Simulation summary

crystal	space group	theory	remark	highest Γ-point phonon frequency [cm⁻¹]
Mg2CuAlSe4	I-42m, No. 121	r2SCAN meta-GGA	without LO-TO splitting	349